compound	space group	functional	screening wave vector [Å⁻¹]
trigonal CaBeO2	P3121	a fit to the RPA's screening (on r2SCAN's bands)	1.47
tetragonal Be2GeSiN4	I-42m	a fit to the RPA's screening (on r2SCAN's bands)	1.48
triclinic C6H4O4N2·H2O	P-1	a fit to the RPA's screening (on r2SCAN's bands)	1.36
monoclinic Ca2Mg2P3	C2/m	a fit to the RPA's screening (on r2SCAN's bands)	1.21